r²SCAN+rVV10 run on dibasic lead sulfate (Pb3O2(SO4)) in P2_1/m finished: volume of the conventional unit cell (Z = 2) = 320.6 Å³
DFT (r2SCAN) run on RuSe2 in Pa-3 finished: unit cell volume (Z = 4) = 212.9 Å³, volume per atom = 17.74 Å³
MS-B86bl run on copper cadmium chloride (Cu2CdCl4) in P-42m finished: conventional cell volume (Z = 1) = 175.9 Å³
PBE+D3(BJ) run on ordered CaCl1.5Br0.5 in P3m1 finished: unit cell volume = 171.5 Å³, number of atoms in the cell = 6
DFT (PBE) run on Zr3Ni20B6 in Fm-3m finished: volume of the conventional unit cell = 1217 Å³, number of formula units Z = 4
SCAN+rVV10 run on BaAlP2O8 in P-3m1 finished: unit cell volume = 158.0 Å³, number of atoms in the cell = 12
SevenNet-l3i5 (machine-learned potential) run on magnesium cadmium zinc oxide (MgCd2Zn5O8) in Pm finished: cell volume V = 214.7 Å³, number of formula units Z = 1
DFT (r2SCAN) run on Hf6PdSn in P3 finished: unit cell volume (Z = 3) = 495.4 Å³, volume per atom = 20.64 Å³
DFT (r2SCAN) run on Cu4ZrSe4 in I-42m finished: volume of the conventional unit cell (Z = 2) = 374.9 Å³
DFT (PBEsol) run on lead copper oxide (PbCu2O2) in I4_1/amd finished: unit cell volume (Z = 4) = 293.9 Å³
DFT (r2SCAN) run on lead fluoride (PbF4) in I4/mmm finished: unit cell volume (Z = 2) = 146.9 Å³
DFT (PBEsol) run on ordered CdSe0.5Te0.5 in R3m finished: conventional cell volume (hexagonal axes, 12 atoms) = 374.0 Å³, volume per atom = 31.16 Å³
MACE-MPA-0+D3(BJ) (machine-learned potential) run on Y2ScInN4 in P2/m finished: volume of the conventional unit cell = 104.9 Å³, number of formula units Z = 1
DFT (r2SCAN) run on Pb4Sb2O in I4/mmm finished: volume of the conventional unit cell = 399.1 Å³, number of formula units Z = 2
r²SCAN+D3(BJ) run on silver gallium oxide (AgGaO2) in P4/mmm finished: conventional cell volume = 50.32 Å³, number of atoms in the cell = 4, volume per atom = 12.58 Å³
DFT (r2SCAN) run on anti-ThCr2Si2-type La2BiO2 finished: conventional cell volume = 236.9 Å³, number of atoms in the cell = 10
DFT (r2SCAN) run on aluminum niobium oxide (AlNbO4) in I-4m2 finished: cell volume V = 137.0 Å³, number of formula units Z = 2
DFT (r2SCAN) run on intermetallic Y9Mg4Pt in P6_3/mmc finished: cell volume (Z = 2) = 810.3 Å³
DFT (PBEsol) run on cobalt zinc silicide (Co2ZnSi) in P4/mmm finished: unit cell volume = 43.16 Å³, number of formula units Z = 1
LAK run on HfTaV2Ge2 in P4mm finished: cell volume V = 97.68 Å³, number of atoms in the cell = 6
DFT (r2SCAN) run on intermetallic ScMgNi4 in F-43m finished: unit cell volume (Z = 4) = 313.0 Å³, volume per atom = 13.04 Å³
DFT (r2SCAN) run on KMgHg6 in P4/mmm finished: unit-cell volume (8 atoms) = 222.0 Å³
PET-OMat-S (machine-learned potential) run on niobium tungsten zirconium silicide (NbW2ZrSi4) in Pm finished: cell volume V = 246.9 Å³, number of atoms in the cell = 16
DFT (PBEsol) run on lithium copper silver chloride (LiCuAg2Cl4) in Fmm2 finished: cell volume V (Z = 4) = 708.7 Å³